Calculated properties

Formula & Space group & Case & Functional & Remark & Result \\
\hline
orthorhombic Sr2MgAs2 (strontium magnesium arsenide) & No. 36 & - & r2SCAN+rVV10 & - & frequency of the highest phonon mode 308 cm⁻¹; highest LO phonon frequency at Γ 308 cm⁻¹; average phonon frequency 147 cm⁻¹; TD derived from the average phonon frequency 282 K; largest gap in the phonon spectrum 23 cm⁻¹; E_ZPE 27.3 meV/atom \\
LaInN2 & Pbca & - & HSE & - & calculated Eg 2.24 eV \\
monoclinic SrCoF6 (strontium cobalt fluoride) & No. 12 & - & r2SCAN+U shifted to the HSE06 gap & - & long-wavelength refractive index 1.72; ion-clamped dielectric constant 2.97; refractive index at 589 nm 1.77; static electronic birefringence 0.069; birefringence at 589 nm 0.077; Abbe's number 22 \\
B-Nb2O5 & C2/c & C on O's site, site 8f at 0.11 0.45 0.97 & r2SCAN with HSE06 band edges & - & no-phonon line energy for hole trapping by the defect in charge state -2 2.85 eV; relaxation energy for hole capture in charge state -2 0.92 eV; mean phonon energy ħω for hole capture at q = -2 62 meV; classical activation barrier to radiationless hole capture at a centre of charge -2 1.01 eV; luminescence band maximum for radiative capture of a hole by the defect with charge -2 1.93 eV; 300 K emission peak width (FWHM) for capture of a VBM hole by the -2 charge state 0.62 eV \\
FeSn & C2/m & - & r²SCAN & - & second-order elastic constant C44 49.1 GPa; second-order elastic constant C55 50.2 GPa; second-order elastic constant C66 44.2 GPa; second-order elastic constant C15 -1.1 GPa; second-order elastic constant C25 23.8 GPa; second-order elastic constant C35 -1.2 GPa \\
Sr6Al7O16F & I-42d & interstitial F & r2SCAN with HSE06 band edges & further charges may be stable & FWHM at 300 K of the luminescence from electron capture by a centre of charge 0 0.91 eV \\
monoclinic CaYO2(O2) & No. 8 & - & r²SCAN & - & compression modulus 86 GPa \\
orthorhombic BaPd5Ge3 (barium palladium germanide) & No. 63 & - & r²SCAN & - & real relative permittivity (n² − k²) at 633 nm -3.0; ε2 at 633 nm 16 \\